Computed values

yttrium carbide Y4C7 (P2_1/c), p-type carriers / r2SCAN with spin–orbit coupling (remark: The undoped crystal's own electrons and holes change the coefficient by 10 μV/K or more up to 10¹⁹ per cm³ at 900 K, and the second set's often at heavier doping and lower temperature too. Those values hang on the gap, and on giving electrons and holes the same relaxation time. r2SCAN usually makes a gap too narrow. HSE06 gives these bands a gap of 1.19 eV) / highest power factor normalised by the relaxation time at 300 K: 6.7 ×10¹⁰ W/(m K² s)
diyttrium trichloride (C2/m), p-type carriers / HSE06 with spin–orbit coupling (remark: The holes are so heavy that they may hop rather than move in bands, which the calculation assumes) / highest power factor normalised by the relaxation time at 300 K: 8.7 ×10¹⁰ W/(m K² s) / highest power factor normalised by the relaxation time at 600 K: 11 ×10¹⁰ W/(m K² s) / highest power factor normalised by the relaxation time at 900 K: 11 ×10¹⁰ W/(m K² s)
Ca3Al3TaSi2O14 (P321), holes / HSE06 with spin–orbit coupling / highest power factor normalised by the relaxation time at 300 K: 14 ×10¹⁰ W/(m K² s) / highest power factor normalised by the relaxation time at 600 K: 16 ×10¹⁰ W/(m K² s) / highest power factor normalised by the relaxation time at 900 K: 17 ×10¹⁰ W/(m K² s)
rubidium zinc phosphide RbZn4P3 (P4/mmm), conduction-band electrons / r2SCAN with spin–orbit coupling (remark: The undoped crystal's own electrons and holes change the coefficient by 10 μV/K or more up to 10¹⁸ per cm³ at 600 K and up to 10¹⁹ at 900 K, and the second set's often at heavier doping and lower temperature too. Those values hang on the gap, and on giving electrons and holes the same relaxation time. r2SCAN usually makes a gap too narrow. HSE06 gives these bands a gap of 0.96 eV) / highest power factor normalised by the relaxation time at 300 K: 5.6 ×10¹⁰ W/(m K² s) / highest power factor normalised by the relaxation time at 600 K: 11 ×10¹⁰ W/(m K² s) / highest power factor normalised by the relaxation time at 900 K: 15 ×10¹⁰ W/(m K² s)
antiperovskite Sr3SnO, p-type carriers / r2SCAN with spin–orbit coupling (remark: The undoped crystal's own electrons and holes change the coefficient by 10 μV/K or more up to 10¹⁹ per cm³ at 300 K, up to 10¹⁹ at 600 K and up to 10²⁰ at 900 K, and the second set's often at heavier doping and lower temperature too. Those values hang on the gap, and on giving electrons and holes the same relaxation time. r2SCAN usually makes a gap too narrow. HSE06 gives these bands no gap) / highest power factor normalised by the relaxation time at 300 K: 2.7 ×10¹⁰ W/(m K² s) / highest power factor normalised by the relaxation time at 600 K: 11 ×10¹⁰ W/(m K² s) / highest power factor normalised by the relaxation time at 900 K: 22 ×10¹⁰ W/(m K² s)
Li2ZnCl4 (Fd-3m), electrons / r2SCAN with spin–orbit coupling / maximum PF/τ at 300 K with a Seebeck coefficient of at least 100 μV/K in magnitude: 3.0 ×10¹⁰ W/(m K² s) / maximum PF/τ at 600 K with a Seebeck coefficient of at least 100 μV/K in magnitude: 13 ×10¹⁰ W/(m K² s)
Ca4BiSbO (I4mm), electrons / HSE06 with spin–orbit coupling / maximum PF/τ at 300 K with a Seebeck coefficient of at least 100 μV/K in magnitude: 2.7 ×10¹⁰ W/(m K² s) / maximum PF/τ at 600 K with a Seebeck coefficient of at least 100 μV/K in magnitude: 7.5 ×10¹⁰ W/(m K² s) / maximum PF/τ at 900 K with a Seebeck coefficient of at least 100 μV/K in magnitude: 26 ×10¹⁰ W/(m K² s)
zirconium(IV) selenide (R-3m), p-type carriers / r2SCAN with spin–orbit coupling (remark: The undoped crystal's own electrons and holes change the coefficient by 10 μV/K or more up to 10¹⁹ per cm³ at 600 K and up to 10¹⁹ at 900 K, and the second set's often at heavier doping and lower temperature too. Those values, of which some even have their sign reversed, hang on the gap, and on giving electrons and holes the same relaxation time. r2SCAN usually makes a gap too narrow. HSE06 gives these bands a gap of 0.71 eV) / highest power factor normalised by the relaxation time at 300 K: 8.2 ×10¹⁰ W/(m K² s) / highest power factor normalised by the relaxation time at 600 K: 22 ×10¹⁰ W/(m K² s) / highest power factor normalised by the relaxation time at 900 K: 37 ×10¹⁰ W/(m K² s)
Ba2Cu2ZrS5 (C2/m), electrons / r2SCAN with spin–orbit coupling (remark: The undoped crystal's own electrons and holes change the coefficient by 10 μV/K or more up to 10¹⁹ per cm³ at 600 K and up to 10²⁰ at 900 K, and the second set's often at heavier doping and lower temperature too. Those values hang on the gap, and on giving electrons and holes the same relaxation time. r2SCAN usually makes a gap too narrow. HSE06 gives these bands a gap of 0.95 eV) / highest power factor normalised by the relaxation time at 300 K: 6.1 ×10¹⁰ W/(m K² s) / highest power factor normalised by the relaxation time at 600 K: 16 ×10¹⁰ W/(m K² s) / highest power factor normalised by the relaxation time at 900 K: 23 ×10¹⁰ W/(m K² s)
Pm2O3 (P-3m1), electrons / HSE / highest power factor normalised by the relaxation time at 300 K: 6.9 ×10¹⁰ W/(m K² s) / highest power factor normalised by the relaxation time at 600 K: 27 ×10¹⁰ W/(m K² s) / highest power factor normalised by the relaxation time at 900 K: 51 ×10¹⁰ W/(m K² s)
defect chalcopyrite mercury gallium sulfide (I-4), conduction-band electrons / r2SCAN with spin–orbit coupling / highest power factor normalised by the relaxation time at 300 K: 1.9 ×10¹⁰ W/(m K² s) / highest power factor normalised by the relaxation time at 600 K: 5.2 ×10¹⁰ W/(m K² s) / highest power factor normalised by the relaxation time at 900 K: 13 ×10¹⁰ W/(m K² s)
AgCuCdSiTe4 (I-4), conduction-band electrons / HSE06 with spin–orbit coupling / highest power factor normalised by the relaxation time at 300 K: 4.6 ×10¹⁰ W/(m K² s) / highest power factor normalised by the relaxation time at 600 K: 14 ×10¹⁰ W/(m K² s) / highest power factor normalised by the relaxation time at 900 K: 26 ×10¹⁰ W/(m K² s)
MgHg3S4 (P-43m), holes / HSE06 with spin–orbit coupling / highest power factor normalised by the relaxation time at 300 K: 18 ×10¹⁰ W/(m K² s) / highest power factor normalised by the relaxation time at 600 K: 49 ×10¹⁰ W/(m K² s) / highest power factor normalised by the relaxation time at 900 K: 80 ×10¹⁰ W/(m K² s)
rubidium antimonide RbSb2 (C2/m), conduction-band electrons / HSE06 with spin–orbit coupling / highest power factor normalised by the relaxation time at 300 K: 13 ×10¹⁰ W/(m K² s) / highest power factor normalised by the relaxation time at 600 K: 39 ×10¹⁰ W/(m K² s) / highest power factor normalised by the relaxation time at 900 K: 63 ×10¹⁰ W/(m K² s)
Li4SrN2 (I41/amd), electrons / HSE06 with spin–orbit coupling / highest power factor normalised by the relaxation time at 300 K: 2.4 ×10¹⁰ W/(m K² s) / highest power factor normalised by the relaxation time at 600 K: 10 ×10¹⁰ W/(m K² s) / highest power factor normalised by the relaxation time at 900 K: 21 ×10¹⁰ W/(m K² s)
CdI2-type silicon(IV) sulfide (P-3m1), p-type carriers / HSE06 with spin–orbit coupling / highest power factor normalised by the relaxation time at 300 K: 70 ×10¹⁰ W/(m K² s) / highest power factor normalised by the relaxation time at 600 K: 130 ×10¹⁰ W/(m K² s) / highest power factor normalised by the relaxation time at 900 K: 170 ×10¹⁰ W/(m K² s)
La2(CN2)NCl (Cmmm), conduction-band electrons / r2SCAN with spin–orbit coupling / highest power factor normalised by the relaxation time at 300 K: 6.2 ×10¹⁰ W/(m K² s) / highest power factor normalised by the relaxation time at 600 K: 14 ×10¹⁰ W/(m K² s) / highest power factor normalised by the relaxation time at 900 K: 19 ×10¹⁰ W/(m K² s)
calcium gallium sulfide (Cccm), conduction-band electrons / r2SCAN with spin–orbit coupling / highest power factor normalised by the relaxation time at 300 K: 11 ×10¹⁰ W/(m K² s) / highest power factor normalised by the relaxation time at 600 K: 25 ×10¹⁰ W/(m K² s) / highest power factor normalised by the relaxation time at 900 K: 35 ×10¹⁰ W/(m K² s)
ordered CuGa0.5Al0.5SeS (C2), p-type carriers / HSE06 with spin–orbit coupling / highest power factor normalised by the relaxation time at 300 K: 15 ×10¹⁰ W/(m K² s) / highest power factor normalised by the relaxation time at 600 K: 47 ×10¹⁰ W/(m K² s) / highest power factor normalised by the relaxation time at 900 K: 72 ×10¹⁰ W/(m K² s)
zinc-blende aluminum monophosphide, conduction-band electrons / r2SCAN with spin–orbit coupling / maximum PF/τ at 900 K with a Seebeck coefficient of at least 100 μV/K in magnitude: 44 ×10¹⁰ W/(m K² s)
sodium rhenium oxide Na5ReO6 (C2/m), conduction-band electrons / r2SCAN with spin–orbit coupling / highest power factor normalised by the relaxation time at 300 K: 12 ×10¹⁰ W/(m K² s) / highest power factor normalised by the relaxation time at 600 K: 17 ×10¹⁰ W/(m K² s) / highest power factor normalised by the relaxation time at 900 K: 15 ×10¹⁰ W/(m K² s)
ordered SrHf0.25Ti0.75O3 (Cmmm), p-type carriers / HSE06 with spin–orbit coupling / highest power factor normalised by the relaxation time at 300 K: 27 ×10¹⁰ W/(m K² s) / highest power factor normalised by the relaxation time at 600 K: 54 ×10¹⁰ W/(m K² s) / highest power factor normalised by the relaxation time at 900 K: 72 ×10¹⁰ W/(m K² s)
dimercury sulfate (P2/c), conduction-band electrons / HSE06 with spin–orbit coupling / highest power factor normalised by the relaxation time at 300 K: 3.1 ×10¹⁰ W/(m K² s) / highest power factor normalised by the relaxation time at 600 K: 8.4 ×10¹⁰ W/(m K² s) / highest power factor normalised by the relaxation time at 900 K: 15 ×10¹⁰ W/(m K² s)
tantalum(III) nitride (I4_1md), p-type carriers / r2SCAN with spin–orbit coupling (remark: The undoped crystal's own electrons and holes change the coefficient by 10 μV/K or more up to 10¹⁸ per cm³ at 600 K and up to 10¹⁹ at 900 K, and the second set's often at heavier doping and lower temperature too. Those values hang on the gap, and on giving electrons and holes the same relaxation time. r2SCAN usually makes a gap too narrow. HSE06 gives these bands a gap of 0.75 eV) / highest power factor normalised by the relaxation time at 300 K: 8.3 ×10¹⁰ W/(m K² s) / highest power factor normalised by the relaxation time at 600 K: 31 ×10¹⁰ W/(m K² s) / highest power factor normalised by the relaxation time at 900 K: 59 ×10¹⁰ W/(m K² s)
silver copper tantalum telluride Ag2CuTaTe4 (P-42m), conduction-band electrons / HSE06 with spin–orbit coupling / maximum PF/τ at 300 K with a Seebeck coefficient of at least 100 μV/K in magnitude: 12 ×10¹⁰ W/(m K² s)
Ba2TiS4 (Pnma), holes / HSE06 with spin–orbit coupling / highest power factor normalised by the relaxation time at 300 K: 13 ×10¹⁰ W/(m K² s) / highest power factor normalised by the relaxation time at 600 K: 27 ×10¹⁰ W/(m K² s) / highest power factor normalised by the relaxation time at 900 K: 32 ×10¹⁰ W/(m K² s)
ordered Cd0.25Zn0.75Se (P-4m2), conduction-band electrons / HSE06 with spin–orbit coupling / highest power factor normalised by the relaxation time at 300 K: 1.5 ×10¹⁰ W/(m K² s) / highest power factor normalised by the relaxation time at 600 K: 4.0 ×10¹⁰ W/(m K² s) / highest power factor normalised by the relaxation time at 900 K: 7.1 ×10¹⁰ W/(m K² s)
spinel trigermanium tetranitride, conduction-band electrons / r2SCAN with spin–orbit coupling / highest power factor normalised by the relaxation time at 300 K: 8.9 ×10¹⁰ W/(m K² s) / highest power factor normalised by the relaxation time at 600 K: 27 ×10¹⁰ W/(m K² s) / highest power factor normalised by the relaxation time at 900 K: 51 ×10¹⁰ W/(m K² s)
In3VO7 (Cmcm), electrons / r2SCAN with spin–orbit coupling / highest power factor normalised by the relaxation time at 300 K: 12 ×10¹⁰ W/(m K² s) / highest power factor normalised by the relaxation time at 600 K: 28 ×10¹⁰ W/(m K² s) / highest power factor normalised by the relaxation time at 900 K: 44 ×10¹⁰ W/(m K² s)
strontium magnesium rhenium oxide Sr4MgRe2O12 (R-3m), conduction-band electrons / HSE06 with spin–orbit coupling / highest power factor normalised by the relaxation time at 300 K: 23 ×10¹⁰ W/(m K² s) / highest power factor normalised by the relaxation time at 600 K: 30 ×10¹⁰ W/(m K² s) / highest power factor normalised by the relaxation time at 900 K: 31 ×10¹⁰ W/(m K² s)
indium selenide In2Se5 (Cc), conduction-band electrons / HSE06 with spin–orbit coupling / maximum PF/τ at 300 K with a Seebeck coefficient of at least 100 μV/K in magnitude: 2.4 ×10¹⁰ W/(m K² s) / maximum PF/τ at 600 K with a Seebeck coefficient of at least 100 μV/K in magnitude: 6.9 ×10¹⁰ W/(m K² s) / maximum PF/τ at 900 K with a Seebeck coefficient of at least 100 μV/K in magnitude: 17 ×10¹⁰ W/(m K² s)
Ba2Zn2P2O (C2/m), conduction-band electrons / r2SCAN with spin–orbit coupling / highest power factor normalised by the relaxation time at 300 K: 3.5 ×10¹⁰ W/(m K² s) / highest power factor normalised by the relaxation time at 600 K: 9.4 ×10¹⁰ W/(m K² s) / highest power factor normalised by the relaxation time at 900 K: 17 ×10¹⁰ W/(m K² s)